First-principles data

tin monosulfide in P6_3/mmc, no. 194
functional: GGA-PBEsol
cell volume (4 atoms): 94.63 Å³